Calculated properties

Formula & Space group & System & observed & Theory & Remark & Static dielectric constant ε$_0$ \\
\hline
CuZn2AlS4 & I-4 & - & - & r2SCAN+D4 & - & 8.2 \\
tetragonal ordered SrSe$_{0.75}$Te$_{0.25}$ & No. 139 & - & - & GGA-PBEsol & - & 12.3 \\
β-CuCNS & No. 186 & shear strain of +5.4% between the [0001] and [1$\bar{1}$00] directions & - & r2SCAN meta-GGA & - & 5.3 \\
tetragonal lithium oxide Li$_2$O & No. 136 & - & Li2O (Fm-3m): static permittivity 6 (at 7-15 GHz, before irradiation, microwave cavity perturbation) & GGA-PBEsol & - & 7.5 \\
tetragonal BaCuPS$_4$ & No. 82 & - & - & r2SCAN and r2SCAN+rVV10 & - & 11.6 \\
cubic RhAsTe & No. 198 & in the unit cell of RhAsSe & - & GGA-PBEsol & doubtful & 28.6 \\
MgF2 & Pbcn & - & MgF2 (P42/mnm): static permittivity 5 (bulk value) & r2SCAN meta-GGA & - & 5.4 \\
monoclinic La$_2$OS$_2$ & No. 14 & - & - & r2SCAN meta-GGA & - & 19.1 \\
ZnSiO3 & Ibam & - & - & GGA-PBEsol & doubtful: a label or description may not fit the structure that was computed & 5.7 \\
half-Heusler LiZnAs & No. 216 & under an applied pressure of 6 GPa & LiZnAs (zincblende, F-43m) at ambient pressure: static permittivity 10 & GGA-PBEsol & doubtful & 15.2 \\
monoclinic indium oxide In$_2$O$_3$ & No. 12 & - & - & GGA-PBEsol & doubtful & 23.4 \\
Cs3ReO5 & Cmcm & - & - & r2SCAN meta-GGA & - & 10.2 \\